DFT results

According to r²SCAN, AsCsO8TiW in P3 has a net magnetic moment of 0.00 μB per atom.
According to rev-vdW-DF2, the (110) facet of MgGeN2 (magnesium germanium nitride) in I-42d (8.3 Å slab) (remark: doubtful: it includes the strain energy of another functional's geometry) has a surface energy of 1.97 J/m².
At the PET-OMat-S (machine-learned potential) level, PtTaTl in F-43m shows a bulk modulus of 146 GPa.
At the r²SCAN level, BaLaMgSrTe4 in P2/m shows a density of states within about 0.2 eV of the Fermi level of 0.374 states/eV per atom, a shear modulus (Hill average) of 21.64 GPa, a Young's modulus (Hill average) of 55.25 GPa, a Poisson's ratio (Hill average) of 0.277, a longitudinal speed of sound in a polycrystal of 3.632 km/s and a transverse speed of sound in a polycrystal of 2.018 km/s.
According to r²SCAN+rVV10, Fm-3m GeTe(100) on Fm-3m HfO2(111) has a work of separation of 0.414 J/m², a shortest distance across of 1.93 Å and an interface dipole of 0.589 eV.
At the r²SCAN+rVV10 with HSE06 band edges level, the H_{i} defect in Cd4SeTe3 in P-43m (in the growth regime where the defect forms most readily) shows a formation energy with Fermi level in mid gap of 1.52 eV.
At the r²SCAN level, La3Pd4Zn4 in Immm shows a rms displacement along one axis at 0 K (La) of 0.040 Å, a rms displacement along one axis at 0 K (Pd) of 0.044 Å and a rms displacement along one axis at 0 K (Zn) of 0.050 Å.
At the r²SCAN+rVV10 level, AgBaP in P6_3/mmc shows a shear modulus of 37.5 GPa, a Young's modulus of 92.7 GPa, a Poisson ratio of 0.24, a density of 5.95 g/cm³, a hydrostatic bulk modulus of 57.5 GPa and a universal anisotropy index of 0.17.
According to PBEsol, Al3AsP2 in P3m1 (at a pressure of 1 GPa) has a static dielectric constant of 10.8.
At the r²SCAN level, Al5CuLa in P4/mmm shows a mean Bader basin volume (La) of 21.6 Å³, a mean Bader basin volume (Cu) of 24.4 Å³ and a mean Bader basin volume (Al) of 17.6 Å³.
According to r²SCAN, NTi3Zr in Cmcm has a density of 5.16 g/cm³, an energy above competing phases of 103 meV/atom, a cohesive energy of 5.69 eV/atom and a states at Fermi level of 0.59 per eV per atom.
According to r²SCAN+rVV10, a Cu6Sn5(100)/LaSb5O12(10-14) junction has a shortest distance across of 2.00 Å and an interface dipole of -0.173 eV.